First-principles data

K2Pu2SnS6 (C2/m)
functional: r2SCAN+rVV10
magnetization M: 0.91 μ_B/atom

TiCu (P4mm)
functional: r²SCAN
magnetization M: 0.00 μ_B/atom

Co8Mn3AlGa4 (Pm-3m)
functional: LDA
magnetization M: 0.77 μ_B/atom

NiSeS (F-43m)
functional: r2SCAN+rVV10
magnetization M: 0.00 μ_B/atom

Mg6Ni3CdZn2Sb3Te6 (P3m1)
functional: r2SCAN+rVV10
magnetization M: 0.00 μ_B/atom

Na2CrCl4 (P21/c)
functional: r2SCAN+U
magnetization M: 0.00 μ_B/atom

VInF3 (Pm-3m), -3% biaxial strain in the (111) plane
functional: HSE06
magnetization M: 0.00 μ_B/atom

La5Ni3Ga2Si3BrF (R3m)
functional: r²SCAN
remark: the magnetic order is undecided
magnetization M: 0.01 μ_B/atom

YPdGa2 (Cmcm)
functional: r²SCAN
magnetization M: 0.00 μ_B/atom

bilayer manganite Ca2LaMn2O7
functional: r2SCAN+U
magnetization M: 0.58 μ_B/atom

Sr8LaHf3V6O27 (P-31m)
functional: r²SCAN
remark: the magnetic order is undecided
magnetization M: 0.00 μ_B/atom

CaFe2O2(PO4)2 (Fddd)
functional: r2SCAN+U
magnetization M: 0.53 μ_B/atom

Cs3Ta3O6(BO3)2 (P31m)
functional: r²SCAN
magnetization M: 0.00 μ_B/atom

La3Rh7B2 (I4/mmm)
functional: r²SCAN
magnetization M: 0.03 μ_B/atom

Cr3Si (Pm-3n)
functional: r²SCAN
magnetization M: 0.00 μ_B/atom

gamma-Ni, +1% biaxial strain in the (110) plane
functional: PBEsol
magnetization M: 0.61 μ_B/atom
lab value: unstrained Ni (fcc, Fm-3m): saturation moment per atom 0.604 μB (0 K)

Mn2AlPN4 (I-4)
functional: r²SCAN
magnetization M: 0.00 μ_B/atom

K2AgSnF8 (P-1)
functional: r²SCAN
magnetization M: 0.00 μ_B/atom

Ag5Cu3(PO4)4 (C2/c)
functional: r2SCAN+U
magnetization M: 0.00 μ_B/atom

Fe3PdAs4 (Pm)
functional: r²SCAN
magnetization M: 0.24 μ_B/atom

Y2CoIr2 (Immm)
functional: r²SCAN
magnetization M: 0.00 μ_B/atom

Ba4AlSi3 (Pmm2)
functional: r²SCAN
magnetization M: 0.09 μ_B/atom

NaV3O7 (C2)
functional: r²SCAN
remark: the magnetic order is undecided
magnetization M: 0.18 μ_B/atom

PtCrO4 (Cmmm)
functional: r²SCAN
magnetization M: 0.33 μ_B/atom

CrRuFe2 (P4/mmm)
functional: BEEF-vdW
remark: doubtful
magnetization M: 0.63 μ_B/atom

Rh2CoAl3 (P4/mmm)
functional: PBEsol+SOC
magnetization M: 0.04 μ_B/atom

Zr2MnFe (Fm-3m)
functional: r²SCAN
magnetization M: 0.95 μ_B/atom

TaV2Ge6 (C222)
functional: r²SCAN
magnetization M: 0.10 μ_B/atom

Co3(PO4)2 (Cmce)
functional: HSE06
magnetization M: 0.00 μ_B/atom

CuVS2 (P63/mmc)
functional: r²SCAN
magnetization M: 0.00 μ_B/atom

YCoRh (Imma)
functional: r²SCAN
magnetization M: 0.59 μ_B/atom

AgAuSe (Cmme)
functional: r2SCAN+D4
magnetization M: 0.00 μ_B/atom